First-principles data

Calculations on ordered Ta0.5Nb0.5P (P-6m2, hexagonal) with PBE yield a ΔE_f of -1.0 eV/atom. With r2SCAN, we obtain for SrPdSi (P213, cubic) a crystal density of 5.30 g cm⁻³, an atomisation energy per atom of 4.33 eV/atom and a total density of states (TDOS) at E_F of 0.20 per eV per atom. With r2SCAN, we obtain for Rb2BaTa2O7 (I4/mmm, tetragonal) an electronic dielectric constant of 3.97, a lowest optical phonon frequency at Γ of 60 1/cm, a maximum zone-center phonon frequency with LO-TO splitting of 814 1/cm, a lowest polar transverse optical phonon frequency ω_TO of 87 1/cm and a zero-frequency birefringence of 4.86. With r2SCAN+U+rVV10, we obtain for VO(OH) (P-1) a crystal density of 3.82 g cm⁻³ and a decomposition energy ΔE_d (compound minus competing phases) of 41 meV/atom. Experiment gives VO(OH) (montroseite, Pnma) a density of 4 g/cm³. Calculations on AuAlTe2 (Ibam, orthorhombic) with an optimally tuned hybrid with spin-orbit coupling yield a theoretical band gap E_g of 1.6 eV. With G0W0 from r2SCAN (with r2SCAN's spin-orbit coupling added), we obtain for Pb2Sb2O7 (Ima2) a theoretical G0W0+SOC direct band gap of 3.78 eV and a theoretical minimum direct gap minus fundamental gap from G0W0 with spin-orbit coupling of 0.16 eV. Calculations on BiCuSe2 (R-3m, rhombohedral) with r2SCAN+rVV10 yield a crystal density of 8.10 g cm⁻³, a decomposition energy ΔE_d (compound minus competing phases) of 102 meV/atom and an atomisation energy per atom of 3.25 eV/atom. With r2SCAN, we obtain for Rh6BeAs4 (P-6m2, hexagonal) a net spin moment of 0.0 μB/atom. With HSE06, we obtain for Sr2SnSiO6 (Fm-3m) a theoretical band gap E_g of 3.7 eV. With r2SCAN, we obtain for Tb3ONSe2 (C2/m) a ΔE_f of -2.6 eV/atom. With r2SCAN, we obtain for KNa2Ag2Cl5 (I4/mmm, tetragonal) a decomposition energy ΔE_d (compound minus competing phases) of 38 meV/atom. Calculations on SrIn2Cl4 (I-42d, tetragonal) with r2SCAN, of the electrons alone yield a Δn of 0.043 and a real part of the refractive index of 2.088.